Simulation summary

CsCuZrSe3 [Cmcm] / r²SCAN+rVV10 / main component V_zz of the EFG tensor at Cs 8.01 ×10²¹ V/m² / EFG asymmetry parameter η at the Cs site 0.74 / magnitude of C_Q(Cs) 0.664 MHz / highest pure quadrupole resonance frequency of cesium 0.134 MHz / main component V_zz of the EFG tensor at Cu 1.15 ×10²¹ V/m² / EFG asymmetry parameter η at the Cu site 0.34
h-BN [P6₃/mmc], carbon interstitial / DD-RSH-CAM / zero-phonon energy for electron capture at a centre of charge 0 3.78 eV / mean energy of the phonons coupled to electron capture by a center of charge 0 127 meV / luminescence band maximum for radiative capture of an electron by the defect with charge 0 3.06 eV / PL band width W(300 K) for electron capture by the 0 state 0.71 eV
Cs2CuScBr6 [Fm-3m] / r²SCAN+rVV10 shifted to the HSE06 gap / n(0) 1.95 / ion-clamped dielectric constant 3.80 / RI at 589 nm 2.01 / Abbe number (ν_d) 19 / direct absorption edge (α = 1 μm⁻¹) 3.62 eV / calculated offset of the absorption onset above the band gap 0.13 eV
Pb5SnTe6 [C2/m], +2.25% biaxial strain in the (100) plane, other dimensions held / N12 / E_strained − E_unstrained 8.660 meV/atom / average in-plane stress (tensile positive) 1.828 GPa
AlOsRuZr [F4̄3m], using the ZrRuFeAl cell parameters / MACE-MPA-0 (machine-learned potential) / incompressibility 268 GPa
Y₈C₃NSe₃ [R3̄m] / DFT-r2SCAN (remark: metallic, and in good metals electrons carry most of the heat) / K/μ 1.45 / longitudinal acoustic velocity 5.96 km/s / S-wave velocity V_S 3.57 km/s / mean acoustic wave velocity 3.95 km/s / Debye temperature T_D 428 K / amorphous limit of the lattice thermal conductivity 0.97 W/(m K)
C₂₀H₆F₁₀N₂ [P1̄] / r²SCAN with spin–orbit coupling / valence-band spin splitting Δ_v 0.00 meV / valence-band spin-splitting coefficient α 0.00 eV Å / SOC-induced conduction-band spin splitting 0.00 meV / coefficient α of the linear-in-k spin splitting in the conduction band 0.00 eV Å
Ba2Pt4Ge3Sb [P-4m2] / DFT-r2SCAN / calculated density 10.6 g/cm³
AgRh₂Si [P4/mmm] / MACE-MPA-0 (machine-learned potential) / E_f -0.47 eV atom⁻¹
TiV2O4 [Fd-3m], (111) surface, ending in half a plane of V over 4 O / r²SCAN+U / μ_loc (topmost V atoms) 1.84 Bohr magnetons
alpha-AlF₃, hole transport / PBEsol on HSE06 bands with spin–orbit coupling (remark: At their thermal speed the carriers would travel less than 0.5 nm between collisions, so transport in bands, which the calculation assumes, doesn't hold) / drift mobility μ_a along a at T = 300 K 1.1 cm² V⁻¹ s⁻¹ / c-axis drift mobility (300 K) 2.0 cm² V⁻¹ s⁻¹
TiRuRhZn [P4mm] / DFT-r2SCAN / unscreened free-carrier plasma energy ħω_p 4.62 eV / lowest bare plasma energy over all polarisations 4.41 eV / first (lowest) plasmon energy 12.78 eV / absorptance averaged over the solar spectrum in the opaque limit 44 % / daylight transmission at 10 nm thickness 17 % / spectral width of the hyperbolic regime 0.00 eV
lacunar spinel Ta₄GaSe₈ / DFT-r2SCAN / plasma energy 1.28 eV / RMS Fermi velocity 1.52 ×10⁵ m/s / product of electrical resistivity ρ and carrier mean free path λ 48.2 ×10⁻¹⁶ Ω m²
YGa₂(0001)/6H SiC(0001)B / r²SCAN+rVV10 (remark: this method failed a lab check: work of separation) / interface separation energy 4.21 J/m^2
GaBiO₂S [P4mm] / DFT-r2SCAN / distance to the convex hull 73 meV/atom / energy of cohesion 4.09 eV atom⁻¹ / calculated density 7.05 g/cm³ / formation energy per atom including spin-orbit coupling -1.249 eV atom⁻¹
Cr₄AlNiS₈ (110) surface [F4̄3m], terminated by S (out of CrS₂) over CrS (out of CrS₂), NiAlCr₂S₄ and CrS₂, from the bulk band edges / DFT-r2SCAN / E_vac − E_VBM 5.72 eV